First-principles data

DFT-HSE06 gives an Ir-on-Ge substitution in L12 Fe3Ge (1 of 8 replaced) a density of states within about 0.4 eV of the Fermi level of 0.417 states/eV per atom, a spin polarisation near the Fermi level of -36.76 %, a net spin moment of the cell of 71.75 μB and a largest spin moment on one atom of 3.177 μB. DFT-r2SCAN predicts that Mg2Pd5Sn in Pbam has a plasma frequency of 3.66 eV, a rms Fermi velocity of 6.53 ×10⁵ m/s, a resistivity times mean free path of 26.1 ×10⁻¹⁶ Ω m², a lowest plasma frequency of 3.62 eV, a highest plasma frequency of 3.68 eV and a resistivity times mean free path along best axis of 24.4 ×10⁻¹⁶ Ω m². DFT-r2SCAN gives YTlRb2F6 in P21/c an energy above hull of 38 meV/atom, a cohesive energy of 4.63 eV/atom, a density of 4.64 g/cm³ and a formation energy with spin-orbit coupling of -3.316 eV/atom. r2SCAN with spin-orbit coupling gives AlHgMgCuTe4 in I-4 a split-off energy of the valence edge in r2SCAN of 0.509 eV, a spin splitting at the valence edge in r2SCAN of 0.000 meV, a linear coefficient of the valence edge's spin splitting in r2SCAN of 0.04 eV Å, a share of Rashba's pattern in the valence edge's spins in r2SCAN of 0.00 % and a spin splitting at the conduction edge in r2SCAN of 0.000 meV. r2SCAN+rVV10 predicts that TaSr3P3O in Pnma has a volume of 26.1 Å³ per atom. DFT-r2SCAN gives AuPd7 in Fm-3m a bulk modulus of 179 GPa. GFN1-xTB (tight binding) predicts that wurtzite InN in P63mc (uniaxially strained by -2.4% along [11-20]) has an energy relative to the unstrained cell of 2.627 meV/atom and a uniaxial stress, positive in tension of -1.999 GPa. DFT-r2SCAN predicts that YMo2N5 in Cmcm has a formation energy of -0.70 eV per atom. DFT-r2SCAN gives Y5Ge3S in P63/mcm a states at the Fermi level per eV per atom of its element (Y 4d) of 0.69, a states at the Fermi level per eV per atom of its element (Ge 4s) of 0.007, a states at the Fermi level per eV per atom of its element (Ge 4p) of 0.072 and a states at the Fermi level per eV per atom of its element (S 3p) of 0.039. a dielectric-dependent hybrid with spin–orbit coupling predicts that the potassium niobate/calcium stannate interface, coherently strained to (001)-oriented KNbO3 has a hole barrier from the first layer into the second of 0.805 eV, a calculated first layer's gap of 2.889 eV and a calculated second layer's gap of 4.792 eV. DD-RSH-CAM, as a correction to r2SCAN gives a (001)-oriented surface of orthorhombic BaSiO3 a surface ionisation energy by DD-RSH-CAM of 7.76 eV and a surface electron affinity by DD-RSH-CAM of -0.85 eV. DFT-r2SCAN predicts that GaNi4Ta in C2/m has a plasma frequency of 3.32 eV, a rms Fermi velocity of 3.53 ×10⁵ m/s, a resistivity times mean free path of 17.0 ×10⁻¹⁶ Ω m², a lowest plasma frequency of 2.90 eV, a highest plasma frequency of 3.87 eV and a resistivity times mean free path along best axis of 12.1 ×10⁻¹⁶ Ω m². DFT-HSE06 gives a (11-20)-oriented surface of TiNb3C2Ge2 in P3m1 (slab thickness = 6.3 Å) a work function of 4.01 eV. DFT-r2SCAN predicts that Zr7Mg2 in P-31m has a mean Bader charge (Mg) of 1.24 e and a mean Bader charge (Zr) of -0.36 e. rVV10 predicts that a P substitutional in 3R graphite (C) (1 of 50 replaced) (remark: doubtful: a reported test of magnetic order or of stability may not show what is said of it) has a substitution energy of 3.41 eV. DFT-r2SCAN predicts that the 193Ir Mössbauer parameters of Ga2Ir2Ta2Zr in R-3m has an isomer shift against Ir metal (Ir) of 1.85 mm/s. DFT-r2SCAN gives ordered Hf0.5Ti0.5Al3 in P4/mmm a plasma frequency of 6.25 eV, a rms Fermi velocity of 7.26 ×10⁵ m/s, a resistivity times mean free path of 9.73 ×10⁻¹⁶ Ω m², a lowest plasma frequency of 6.23 eV, a highest plasma frequency of 6.29 eV and a resistivity times mean free path along best axis of 9.73 ×10⁻¹⁶ Ω m². DFT-r2SCAN predicts that Ba6O3NF2 in C2/m has a volume of 21.7 Å³ per atom. r2SCAN+U shifted to the HSE06 gap gives CoP2O7 in P21 a refractive index at 589 nm of 2.60. r2SCAN+rVV10 predicts that Hg3GeO4 in P1 has an electron mass (at 15° from [11−1]) of 0.43 m_e, an electron mass (at 9° from [1−11]) of 0.72 m_e and an electron mass (at 5° from [011]) of 0.89 m_e. DFT-r2SCAN predicts that InCo5Y12 in Immm has a magnetic moment of 0.00 μB per atom. r2SCAN with spin–orbit coupling predicts that Co6NbSc5 in Immm has a spin magnetisation of 0.17 T. r2SCAN+rVV10 gives titanium nitride (100)/thulium(0001), fit 2 a work of separation of 2.74 J/m², a shortest distance across of 2.30 Å and a contact potential of -0.509 eV. r2SCAN+U gives Mo2Ca3O7 in Cc a volume of 12.7 Å³ per atom.